Computed values

Task: estimate the DFT (r2SCAN) result for Ca4Pt3Ag in R-3m, rhombohedral.
Answer: electron occupation of the 5d subshell per platinum atom 9.5, centroid of the occupied Pt 5d PDOS (EF = 0) -2.78 eV, electron occupation of the 4d subshell per silver atom 9.9 and centroid of the occupied Ag 4d PDOS (EF = 0) -5.20 eV

Q: What does DFT (r2SCAN) give for LaAu2Sn2 in I4/mmm, tetragonal?
A: The electron occupation of the 5d subshell per lanthanum atom is 2.0, the centroid of the occupied La 5d PDOS (EF = 0) is -2.52 eV, the electron occupation of the 4f subshell per lanthanum atom is 0.2, the centroid of the occupied La 4f PDOS (EF = 0) is -1.67 eV, the electron occupation of the 5d subshell per gold atom is 9.6 and the centroid of the occupied Au 5d PDOS (EF = 0) is -5.08 eV.